DFT results

* F4 In1 O2 (C2/m, no. 12): r2SCAN+rVV10 (remark: has imaginary modes; without LO-TO splitting) top optical phonon 1794 cm⁻¹
* AgSnCl6 (C2/m): r2SCAN+rVV10 electron mass (at 6° from [101]) 3.4 m_e, electron mass (along b) 14 m_e
* Mg2SnO4 (Pbam), at 600 K: r2SCAN lattice thermal conductivity within one 100 nm grain (a) 3.5 W/(m K), lattice thermal conductivity within one 100 nm grain (b) 3.1 W/(m K), lattice thermal conductivity within one 100 nm grain (c) 5.8 W/(m K)
* Be3 Nb2 Si1 (R-3m, no. 166): r2SCAN volume 12 Å³ per atom
* film of W₅Si₃ (110) (I4/mcm) on GaSb (110) (F-43m): r2SCAN+rVV10 (remark: this method failed a lab check: work of separation) work of separation 2.37 J/m²
* Cl1 Nd3 O8 Si2 (C2/c, no. 15): r2SCAN isochoric specific heat at 298 K 0.390 J/(g K)
* C₁₂H₈CuN₄O₂ (P-1, no. 2): r2SCAN+rVV10 effective density of valence states at 300 K 5.5e+20 per cm³, distance to the next valence band of its spin 0.00 eV, distance to the valence top of the other spin 0.30 eV
* C₂₂H₃₀MgN₄O₁₂ (P-1, no. 2): r2SCAN+rVV10 electron density of states mass 10 m_e, effective density of conduction states at 300 K 8e+20 per cm³, distance to the next conduction band 0.06 eV, hole mass 8.5 m_e, hole density of states mass 9.7 m_e, effective density of valence states at 300 K 7.6e+20 per cm³
* Be1 Li1 P1 (P4/nmm, no. 129), vanadium substitutional on Li, under the most favorable growth conditions for the defect: r2SCAN with HSE06 band edges formation energy with Fermi level in mid gap 1.33 eV
* KIrS2 (P-3m1): PBEsol hole mass (harmonic mean over directions) 0.908 m_e, shear modulus (Hill average) 41.58 GPa, Young's modulus (Hill average) 105.9 GPa, elastic constant C11 165.9 GPa, elastic constant C12 59.32 GPa
* FrNdCdSe3 (Cmcm): r2SCAN+rVV10 mean electron mass 0.28 electron masses
* Co1 Ni3 Rh3 (P6₃/m, no. 176): r2SCAN magnetisation 1.07 T, spin polarisation at Fermi level -68 %